{"formula": "β-SnF2", "sg": "P212121", "xc": "DFT (PBEsol)", "cell volume (Z = 4) [Å³]": 210.3}